First-principles data

Q: What does r²SCAN+rVV10 give for the (011) facet of MnF₅ in P2₁, No. 4 (F termination above F and F, from the bulk band edges) (remark: The electron affinity lies outside the usual range, so it may be wrong)?
A: The VBM depth below vacuum is 9.62 eV.

Q: What does r²SCAN+SOC give for In₂S₂Se in Cc, No. 9?
A: The calculated Eg^dir is 1.460 eV.

Q: What does r²SCAN+rVV10 give for the (10-1) surface of Ca2GaGeP in P21/m (ending in Ge over Ca)?
A: The specific surface energy is 0.75 J m-2.

Task: estimate the r²SCAN+rVV10 result for Ba2Zn2SnAs4 in C2/m.
Answer: ε1 at 633 nm 6.6 and Im(ε) at 633 nm 14